Task: estimate the DD-r2SCANH with spin-orbit coupling result for Ag2CdO(CO3) (Pmn2_1).
Answer: DD-r²SCANH E_g(min. direct) − E_g(fundamental) 0.08 eV

Q: What does DD-r2SCANH with spin-orbit coupling give for Cu2GaAlS4 (I-4)?
A: The DD-r²SCANH E_g(min. direct) − E_g(fundamental) is 0.00 eV.

Q: What does DD-r2SCANH with spin-orbit coupling give for YbBrF (P4/nmm)?
A: The DD-r²SCANH E_g(min. direct) − E_g(fundamental) is 0.00 eV.

Q: What does DD-r2SCANH with spin-orbit coupling give for RbTaF6 (P42/mcm)?
A: The DD-r²SCANH E_g(min. direct) − E_g(fundamental) is 0.00 eV.

Q: What does DD-r2SCANH with spin-orbit coupling give for Sr4H4I3Br (Pmm2)?
A: The DD-r²SCANH E_g(min. direct) − E_g(fundamental) is 0.02 eV.

Task: estimate the DD-r2SCANH with spin-orbit coupling result for Li2PbSiO4 (I-42m).
Answer: DD-r²SCANH E_g(min. direct) − E_g(fundamental) 0.00 eV

Task: estimate the DD-r2SCANH with spin-orbit coupling result for CaCu2S2 (I4_1/amd).
Answer: DD-r²SCANH E_g(min. direct) − E_g(fundamental) 0.00 eV

Task: estimate the DD-r2SCANH with spin-orbit coupling result for sodium aluminum molybdate (P-3m1).
Answer: DD-r²SCANH E_g(min. direct) − E_g(fundamental) 0.09 eV

Task: estimate the DD-r2SCANH with spin-orbit coupling result for RaHfN2 (P4/nmm).
Answer: DD-r²SCANH E_g(min. direct) − E_g(fundamental) 0.14 eV